First-principles data

At the r2SCAN+rVV10 level, La2O3-Ta2O5-HfO2-Bi2O3 glass (29.1 mol% HfO2, 16.2 mol% Ta2O5 and 12 mol% Bi2O3, balance La2O3) (remark: a learned potential made the glass) shows an electronic dielectric constant of 4.42 and a static dielectric constant of 25.4.
According to r2SCAN+rVV10, trigonal Gd2AlSiI2 in P3m1, no. 156 has a plasma frequency of 2.88 eV, a rms Fermi velocity of 6.22 ×10⁵ m/s, a resistivity times mean free path of 38.8 ×10⁻¹⁶ Ω m², a lowest plasma frequency of 0.32 eV, a highest plasma frequency of 3.52 eV and a resistivity times mean free path along best axis of 26.0 ×10⁻¹⁶ Ω m².
At the r2SCAN+rVV10 level, P4/mmm BaNb4O6(001) on F-43m GaSb(110) (remark: this method failed a lab check: work of separation) shows a work of separation of 0.56 J/m².
According to hybrid DFT (HSE06), orthorhombic MnTiO3 (manganese(II) titanate) in Cmcm, no. 63 has a sizes of the largest moments within atomic spheres (Mn) of 4.01 μB. When MnTiO3 (I, R-3) is measured, the ordered moment is 4.55 μB (for Mn, neutron diffraction).
At the r2SCAN+rVV10 level, orthorhombic Cs3GaBi2 in Ibam, no. 72 shows a volume of 46.1 Å³ per atom.
According to DFT (r2SCAN), B2 iron rhodium in Pm-3m, no. 221 has a density of 9.84 g/cm³, an energy above competing phases of -33 meV/atom, a cohesive energy of 5.29 eV/atom and a states at Fermi level of 0.86 per eV per atom.
According to DFT (r2SCAN), Li2TiF6 in P42/mnm has a rms displacement at 298 K (Li, c) of 0.116 Å, a rms displacement at 298 K (Li, perpendicular to c) of 0.134 Å, a rms displacement at 298 K (Ti, c) of 0.079 Å, a rms displacement at 298 K (Ti, perpendicular to c) of 0.082 Å, a rms displacement at 298 K (F, c) of 0.106 Å and a rms displacement at 298 K (F, perpendicular to c) of 0.112 Å.
According to DFT (r2SCAN), rhombohedral Ti4Ni3Ga in R-3m, no. 166 has an elastic constant (C11) of 216 GPa, an elastic constant (C12) of 143 GPa, an elastic constant (C13) of 108 GPa, an elastic constant (C33) of 236 GPa, an elastic constant (C44) of 24.8 GPa and an elastic constant (C14) of 0.5 GPa.